Computed values

CaInVF6 (space group P312) by r2SCAN+U => magnetic moment 0.22 μB/atom
Bi₂CaCu (space group P4/nmm), tin at the bismuth position (8-fold site), 1 out of 16 by hybrid DFT (HSE06) => density of states within about 0.4 eV of the Fermi level 0.386 states/eV per atom
Er₃F₁₅INa₂O₃Rb₅ (space group P3m1) by r2SCAN+rVV10 => formation energy -3.29 eV/atom
NiTiTeO6 (space group P-31c) by r2SCAN+U => theoretical least direct gap 3.08 eV
Mn2Fe3Al3 (space group Cmmm) by DFT-PBEsol => phonon-limited resistivity at 300 K along the best direction 34.70 μΩ cm, mean spin polarisation of a current that phonons alone scatter 49 %, size of the mean spin polarisation of a current that phonons alone scatter 49 %, largest spin polarisation along any direction of a current that phonons alone scatter 68 %
double perovskite Ca₂LuNbO₆ by DFT (r2SCAN) => electron Frohlich coupling 3.00, electron polaron binding 222 meV, hole Frohlich coupling 4.09, hole polaron binding 310 meV, mean longitudinal polar phonon 71 meV
Mg2Ni3O8 (space group P63mc) by r2SCAN+U => field gradient Vzz (Ni) 7.12 ×10²¹ V/m², field gradient's asymmetry (Ni) 0.22, quadrupole coupling size (Ni) 27.9 MHz, highest NQR line (Ni) 14.1 MHz
1L-PtTeS/1L-HfS₂ by r2SCAN+rVV10 with HSE06 band edges => electron barrier from the lower sheet into the upper -0.388 eV